First-principles data

Within rVV10, PbSc2TiO6 (#155) is found to have a volume of the unit cell (hexagonal axes) of 391.9 Å³ and a number of formula units Z of 3. Ag2InBSe4 (#82) was studied in PET-OMat-S (machine-learned potential), where its volume of the unit cell (Z = 2) equals 386.4 Å³. In4GaAlP6 (#156) was studied in PET-OMAD-S+D3(BJ) (machine-learned potential), where its unit cell volume equals 276.1 Å³ and its number of formula units Z equals 1. TiFePt2 (#59) was studied in r²SCAN, where its unit cell volume (8 atoms) equals 116.6 Å³ and its volume per atom equals 14.57 Å³. Within r²SCAN, K2CrHf2S6 (C2/m) is found to have a cell volume V (22 atoms) of 532.6 Å³ and a volume per atom of 24.21 Å³. Sr3GeO5 (#215) was studied in HSE, where its unit cell volume (9 atoms) equals 149.6 Å³. Within r²SCAN, Na2Cd2AsP (P-4m2) is found to have a unit cell volume of 134.9 Å³, a number of atoms in the cell of 6 and a volume per atom of 22.49 Å³. TmPt2B (#180) was studied in r²SCAN, where its unit cell volume equals 190.3 Å³, its number of atoms in the cell equals 12 and its volume per atom equals 15.86 Å³. Within PET-OMat-S (machine-learned potential), Na2SnCd2Te4 (#12) is found to have a volume of the unit cell of 597.1 Å³ and a number of formula units Z of 2. lithium thioantimonate (#215) was studied in r²SCAN, where its unit-cell volume equals 232.2 Å³, its number of formula units Z equals 1 and its volume per atom equals 29.02 Å³. RbLaZr2O6 (Amm2) was studied in PET-MAD-S 1.6 (machine-learned potential), where its conventional cell volume equals 287.3 Å³ and its number of atoms in the cell equals 20. Within GGA-PBEsol, Ta3Te (#223) is found to have a unit cell volume of 144.3 Å³, a number of formula units Z of 2 and a volume per atom of 18.04 Å³. Within GGA-PBEsol, rhombohedral germanium telluride is found to have a unit-cell volume (hexagonal axes, 6 atoms) of 157.2 Å³. Within r²SCAN, K10Be4O9 (#2) is found to have a unit-cell volume of 371.2 Å³ and a number of formula units Z of 1. Within r²SCAN, VCrPd14 (#123) is found to have a unit cell volume (Z = 1) of 235.8 Å³ and a volume per atom of 14.74 Å³. Within BLYP, LuGa3 (#221) is found to have a cell volume (4 atoms) of 81.22 Å³. Within r²SCAN, Pt2Ni3CuAl6 (#38) is found to have a volume of the conventional unit cell (Z = 2) of 307.5 Å³. Within r²SCAN, Y7Pd2Se2 (#44) is found to have a unit cell volume (Z = 2) of 566.0 Å³ and a volume per atom of 25.73 Å³. Li4Dy3ScSe8 (#166) was studied in r²SCAN, where its volume of the conventional unit cell (hexagonal axes, Z = 3) equals 1080 Å³. Ta8AlGaGe2 (#89) was studied in HSE, where its volume of the unit cell equals 201.3 Å³ and its number of formula units Z equals 1. Within mBEEF, ZrPdNiAl (#216) is found to have a unit cell volume (16 atoms) of 243.7 Å³. Within r²SCAN, Hf8C4N3 (#12) is found to have a cell volume V (30 atoms) of 386.1 Å³. Within PET-OMat-S (machine-learned potential), Pd6CoAl2 (#69) is found to have a volume of the conventional unit cell of 521.4 Å³ and a number of atoms in the cell of 36. TaV3Pt4Al4 (#215) was studied in HSE, where its unit cell volume equals 203.7 Å³ and its number of atoms in the cell equals 12. Within GGA-PBEsol, hexagonal Mn5Si3 is found to have a cell volume V of 176.8 Å³, a number of atoms in the cell of 16 and a volume per atom of 11.05 Å³. Within r²SCAN, Li2PdAu (#225) is found to have a unit-cell volume (16 atoms) of 217.3 Å³. B2 NiAl (Pm-3m) was studied in MEAM (force field), where its cell volume equals 23.81 Å³ and its number of formula units Z equals 1. Within r²SCAN+rVV10, LiCa (Pm-3m) is found to have a unit cell volume (Z = 1) of 63.78 Å³. Within GGA-PBEsol, Pb2Ge8SeS3Te6 (#8) is found to have a volume of the conventional unit cell of 995.9 Å³ and a number of formula units Z of 2. Within GGA-PBEsol, Li4Au2SnPb (R3m) is found to have a volume of the conventional unit cell (hexagonal axes, 24 atoms) of 421.3 Å³ and a volume per atom of 17.56 Å³. Ni2Cu3Al5 (Cm) was studied in r²SCAN, where its cell volume (Z = 2) equals 264.1 Å³. ZrAl3-type Pd3Tl (#139) was studied in GGA-PBEsol, where its unit cell volume (16 atoms) equals 257.9 Å³.